Simulation summary

PBEsol+DMFT run on Ga2LaMgNi2 (space group P-3m1, no. 164), +2.4% biaxial strain in the (0001) plane finished: Sommerfeld parameter γ = 9.300 mJ/(mol K²)
PBEsol+DMFT run on Ir5Ru (110) (space group P4/mmm, no. 123), 7.6 Å film finished: Sommerfeld parameter γ = 23.370 mJ/(mol K²)
PBEsol+DMFT run on Co5Cu (space group P-6m2, no. 187) finished: Sommerfeld parameter γ = 67.14 mJ/(mol K²)
PBEsol+DMFT run on CrB-type CoY (space group Cmcm, no. 63) finished: Sommerfeld parameter γ = 17.046 mJ/(mol K²)
PBEsol+DMFT run on CoPt2Rh (11-20) (space group R-3m, no. 166), 4.0 Å film finished: Sommerfeld parameter γ = 81.08 mJ/(mol K²)
PBEsol+DMFT run on CuNi7Pt (space group Fmm2, no. 42) finished: Sommerfeld parameter γ = 147.15 mJ/(mol K²)
PBEsol+DMFT run on CrFeIr2 (space group Pmm2, no. 25), 1 + 1 superlattice finished: Sommerfeld parameter γ = 11.472 mJ/(mol K²)
PBEsol+DMFT run on Co2Si2Ta (space group Fmmm, no. 69) finished: Sommerfeld parameter γ = 5.970 mJ/(mol K²)
PBEsol+DMFT run on S4TaV (space group P2/c, no. 13) finished: Sommerfeld parameter γ = 11.412 mJ/(mol K²)
PBEsol+DMFT run on CrNbP (10-10) (space group P-62m, no. 189), 11.0 Å film finished: Sommerfeld parameter γ = 9.918 mJ/(mol K²)
PBEsol+DMFT run on NbS8Ta2V (space group Pmm2, no. 25) finished: Sommerfeld parameter γ = 40.03 mJ/(mol K²)
PBEsol+DMFT run on α-O4Sr2V, +2.4% biaxial strain in the (100) plane finished: Sommerfeld parameter γ = 31.171 mJ/(mol K²)